Computed values

| compound | space group | theory | result |
|---|---|---|---|
| Sn2SiGe2 | R3m | r2SCAN | conventional cell volume (hexagonal axes) 809.0 Å³; number of formula units Z 6; volume per atom 26.97 Å³ |
| titanium nickel platinum germanide (Ti₄NiPt₃Ge₄) | P4̄3m | HISS | unit cell volume 198.3 Å³; number of formula units Z 1 |
| magnesium zinc oxide (MgZn₂O₃) | Cm | PBE | volume of the conventional unit cell 295.7 Å³; number of formula units Z 4 |
| NbFeNiGa | I-4m2 | HSE06 | unit cell volume (Z = 2) 106.7 Å³ |
| stannite-type Cu₂CdGeTe₄ | - | PBEsol | volume of the unit cell (16 atoms) 449.6 Å³ |
| Ca-In-Al compound Ca₃In₃Al | C2/m | r2SCAN | cell volume V 796.9 Å³; number of atoms in the cell 28; volume per atom 28.46 Å³ |
| rocksalt cesium chloride | - | MACE-MPA-0 (machine-learned potential) | conventional cell volume (Z = 4) 349.7 Å³ |
| Cu-In compound Cu₃In₂ | P3̄m1 | PBEsol | volume of the unit cell (Z = 1) 81.62 Å³ |